Task: estimate the r2SCAN+rVV10 result for Cmce CoGe2(201) on R-3m Ba3As2O8(01-12).
Answer: shortest interatomic distance across the interface 2.00 Å and interface dipole 1.90 eV

Task: estimate the r2SCAN+U result for LaZn3Ti4O12 in No. 204.
Answer: (Vxx − Vyy)/Vzz at the Ti site 0.00, unsigned quadrupole coupling constant (QCC) of Ti 11.9 MHz, frequency of the uppermost Ti NQR line 2.55 MHz, principal component of the electric field gradient at the oxygen site -2.11 ×10²¹ V/m², (Vxx − Vyy)/Vzz at the O site 0.69 and unsigned quadrupole coupling constant (QCC) of O 1.31 MHz

Q: What does r2SCAN meta-GGA give for NiGe2 in Fm-3m (no spin)?
A: The volume per atom is 15.3 Å^3/atom.

Task: estimate the r2SCAN with HSE06 band edges result for the K_Ba defect in gamma-Ba4Ta2O9 in No. 176 (4f site at (1/3, 2/3, 0.13), at the chemical potential limit minimizing the defect formation energy) (remark: further charges may be stable).
Answer: formation energy ΔEf with the Fermi level at the center of the bandgap -0.45 eV